Computed values

| Crystal | Space group | Functional | Result |
|---|---|---|---|
| yttrium plutonium fluoride (YPu₂F₈) | C2/m, #12 | r²SCAN+U | energy above hull 117 meV/atom; states at Fermi level 0.64 per eV per atom; unenhanced Sommerfeld coefficient 16.5 mJ/(mol K²); density 6.50 g/cm³; states at Fermi level with spin-orbit coupling 0.72 per eV per atom |
| Rb₆OTe₂ | P3̄m1, #164 | r²SCAN+rVV10 | vibrational entropy (50 K) 106.2 J/(mol K); vibrational entropy (100 K) 224.1 J/(mol K); vibrational entropy (200 K) 365.4 J/(mol K); vibrational entropy (298 K) 451.8 J/(mol K); vibrational entropy (600 K) 606.6 J/(mol K); vibrational entropy (1000 K) 720.9 J/(mol K) |
| MgNbGa₂ intermetallic | P4/mmm, #123 | PBEsol | lowest optical phonon at the zone centre (negative if imaginary) 142.0 cm⁻¹; mean linear thermal expansion coefficient at 300 K 13.47 10⁻⁶/K; mean Grüneisen parameter at 300 K 1.836; heat capacity at constant pressure at 300 K 96.76 J/(mol K); entropy at 298.15 K 128.88 J/(mol K) |
| strontium vanadium oxide (SrV₂O₅) | Pmmn, #59 | r²SCAN+U | vibrational entropy (50 K) 8.8 J/(mol K); vibrational entropy (100 K) 36.0 J/(mol K); vibrational entropy (200 K) 96.8 J/(mol K); vibrational entropy (298 K) 150.4 J/(mol K); vibrational entropy (600 K) 267.2 J/(mol K); vibrational entropy (1000 K) 364.0 J/(mol K) |
| MgRhPd₆ intermetallic | P4/mmm, #123 | r2SCAN | energy above hull 53 meV/atom; cohesive energy 4.17 eV/atom; states at Fermi level 0.92 per eV per atom; unenhanced Sommerfeld coefficient 17.36 mJ/(mol K²); density 10.63 g/cm³ |
| FeBi₂ intermetallic | Pnnm, #58 | PBEsol+DMFT | electronic heat capacity coefficient γ 52.26 mJ/(mol K²) |
| InSn4S5 | I4/m | r2SCAN | energy above hull 128 meV/atom; cohesive energy 3.43 eV/atom; states at Fermi level 0.17 per eV per atom; unenhanced Sommerfeld coefficient 3.9 mJ/(mol K²); density 5.15 g/cm³; formation energy with spin-orbit coupling -0.398 eV/atom |
| CuAg₂ intermetallic | P4/nmm, #129 | r2SCAN | energy above hull 53 meV/atom; cohesive energy 3.16 eV/atom; states at Fermi level 0.27 per eV per atom; unenhanced Sommerfeld coefficient 1.89 mJ/(mol K²); density 10.07 g/cm³ |